Calculated properties

optPBE-vdW run on CeSI (Pbca, No. 61) finished: net magnetic moment = 1.00 μB/formula unit
r²SCAN+rVV10 run on BaBe2Si2O7 (Pmn21, No. 31) finished: net magnetic moment = 0.00 μB/formula unit
r²SCAN+U run on Ca2FeVO6 (P21/c, No. 14) finished: net magnetisation per formula unit = 0.00 μ_B
PBEsol run on InCoGaF6 (C2) (remark: another spin order may be lower) finished: total spin moment per formula unit = 3.00 μB